Calculated properties

compound; symmetry; functional; remark; result
Sr₂ZnAsSb; P2₁/m, no. 11; r²SCAN; -; cell volume V (Z = 2) 312.5 Å³
Al₇Mo; Pm3̄, no. 200; PET-MAD-S 1.6 (machine-learned potential); -; cell volume V (8 atoms) 125.6 Å³
Al2AsSb; P3m1; PET-OMAD-S (machine-learned potential); -; "cell volume V 103.6 Å³; number of formula units Z 1; volume per atom 25.91 Å³"
NbRuMo₄; Cmmm, no. 65; PBEsol; -; "cell volume V 184.2 Å³; number of formula units Z 2"
Pt₄Si; Pbcm, no. 57; r²SCAN; -; "cell volume V 301.2 Å³; number of atoms in the cell 20"
Cu; Fm-3m; r²SCAN; -; "cell volume V 45.72 Å³; number of atoms in the cell 4"
rutile hafnium dioxide; -; SevenNet-l3i5 (machine-learned potential); -; "cell volume V 76.34 Å³; number of formula units Z 2"
Al3N2P; P3m1; PBE; -; "cell volume V 80.83 Å³; number of formula units Z 1; volume per atom 13.47 Å³"
Ta2O5; Cmmm; AM05; -; "cell volume V (14 atoms) 194.0 Å³; volume per atom 13.86 Å³"
MgLa₂FeS₆; R3̄, no. 148; r²SCAN; doubtful; "cell volume V (hexagonal axes) 635.9 Å³; number of atoms in the cell 30"
CuBi2MnO6; C2/m; PBEsol; not the ground state; "cell volume V 238.7 Å³; number of atoms in the cell 20"
Au₂Bi; I4/mmm, no. 139; r²SCAN; -; cell volume V (6 atoms) 129.8 Å³